{"compound": "TiMoSi4", "space_group": "P2/c", "method": "PBEsol", "cell volume V [Å³]": 162.5, "number of atoms in the cell": 12}
{"compound": "Zr2Ta3Cr", "space_group": "R-3m", "method": "LAK", "cell volume V (hexagonal axes, Z = 3) [Å³]": 357.0}
{"compound": "marcasite-type copper diselenide", "method": "PBE", "cell volume V [Å³]": 120.2, "number of atoms in the cell": 6}
{"compound": "boron subarsenide (B₆As)", "method": "PBEsol", "cell volume V (hexagonal axes, Z = 6) [Å³]": 386.0}
{"compound": "LiAgHg₂Br₆", "space_group": "R3̄", "method": "r2SCAN+rVV10", "cell volume V (hexagonal axes, Z = 3) [Å³]": 822.3}
{"compound": "tin (Sn)", "space_group": "R3̄", "method": "r²SCAN", "cell volume V (hexagonal axes, 24 atoms) [Å³]": 755.6, "volume per atom [Å³]": 31.48}
{"compound": "CuSnO2", "space_group": "P4mm", "method": "PBE+D3(BJ)", "cell volume V [Å³]": 61.57, "number of formula units Z": 1}
{"compound": "Nb₂Cr₃C₂", "space_group": "C2/m", "method": "PBEsol", "cell volume V [Å³]": 150.9, "number of formula units Z": 2, "volume per atom [Å³]": 10.78}
{"compound": "Zr₄CN₂", "space_group": "I4/mmm", "method": "PET-OMat-S (machine-learned potential)", "cell volume V (Z = 2) [Å³]": 199.1, "volume per atom [Å³]": 14.22}
{"compound": "CaPd₂PGe", "space_group": "I4mm", "method": "r²SCAN", "cell volume V [Å³]": 176.6, "number of atoms in the cell": 10}
{"compound": "TiAl2", "space_group": "P21/m", "method": "HSE06", "cell volume V (6 atoms) [Å³]": 95.81}
{"compound": "K₂ZnMo₂O₈", "space_group": "P3̄m1", "method": "r²SCAN", "cell volume V (13 atoms) [Å³]": 228.3}
{"compound": "Ba₂RuTaO₆", "space_group": "Fm3̄m", "method": "PBE", "cell volume V (40 atoms) [Å³]": 547.2, "volume per atom [Å³]": 13.68}
{"compound": "fcc silver", "method": "SCC-DFTB (tight binding)", "cell volume V [Å³]": 77.06, "number of atoms in the cell": 4}
{"compound": "Ag₃SO₄F", "space_group": "P4̄3m", "method": "LDA", "cell volume V [Å³]": 116.9, "number of atoms in the cell": 9}
{"compound": "Pd2B", "space_group": "Pnnm", "method": "r²SCAN", "cell volume V [Å³]": 76.14, "number of formula units Z": 2}
{"compound": "Hf3Ta3In2", "space_group": "I4mm", "method": "MACE-MPA-0 (machine-learned potential)", "cell volume V [Å³]": 326.6, "number of atoms in the cell": 16, "volume per atom [Å³]": 20.41}
{"compound": "MgMn₄S₆", "space_group": "P1̄", "method": "r²SCAN", "cell volume V [Å³]": 197.2, "number of formula units Z": 1}
{"compound": "ZnAgGaSe₂S", "space_group": "P1", "method": "PET-OMat-S (machine-learned potential)", "cell volume V (12 atoms) [Å³]": 286.2, "volume per atom [Å³]": 23.85}
{"compound": "Ta₆MoW₄Ni", "space_group": "Imm2", "method": "HSE06", "cell volume V [Å³]": 393.5, "number of atoms in the cell": 24}
{"compound": "HfZr₃O₈", "space_group": "Pmmm", "method": "MACE-MPA-0 (machine-learned potential)", "cell volume V [Å³]": 135.6, "number of atoms in the cell": 12}
{"compound": "In₂AlGaSb₃As", "space_group": "Amm2", "method": "r²SCAN", "cell volume V [Å³]": 485.1, "number of atoms in the cell": 16}
{"compound": "Rh2InSn3", "space_group": "Fmm2", "method": "PET-OMat-S (machine-learned potential)", "cell volume V (24 atoms) [Å³]": 482.4}
{"compound": "Ag₃Tl₃P₂", "space_group": "R3̄m", "method": "r2SCAN+rVV10", "cell volume V (hexagonal axes, Z = 3) [Å³]": 569.8}
{"compound": "V2ZnO", "space_group": "Cmcm", "method": "PBEsol", "cell volume V [Å³]": 174.3, "number of atoms in the cell": 16}
{"compound": "monocalcium aluminate (CaAl₂O₄)", "space_group": "P2₁/m", "method": "HSE06", "cell volume V [Å³]": 144.3, "number of atoms in the cell": 14, "volume per atom [Å³]": 10.31}
{"compound": "CuVF₄", "space_group": "P1", "method": "r2SCAN+U", "cell volume V [Å³]": 884.2, "number of formula units Z": 12, "volume per atom [Å³]": 12.28}
{"compound": "LaLuSi₂O₇", "space_group": "C2", "method": "r²SCAN", "cell volume V [Å³]": 296.2, "number of formula units Z": 2, "volume per atom [Å³]": 13.46}
{"compound": "C₂H₈CdI₂N₄O₂", "space_group": "P2₁/c", "method": "SevenNet-l3i5+D3(BJ) (machine-learned potential)", "cell volume V (76 atoms) [Å³]": 1014, "volume per atom [Å³]": 13.34}
{"compound": "BeMg₃S₄", "space_group": "I4̄2m", "method": "PBEsol", "cell volume V (16 atoms) [Å³]": 322.7}
{"compound": "Sr2CaS3", "space_group": "P-3m1", "method": "r2SCAN+D4", "cell volume V [Å³]": 154.9, "number of formula units Z": 1, "volume per atom [Å³]": 25.82}
{"compound": "molybdomenite (lead selenite)", "method": "optB88-vdW", "cell volume V (10 atoms) [Å³]": 165.3, "volume per atom [Å³]": 16.53}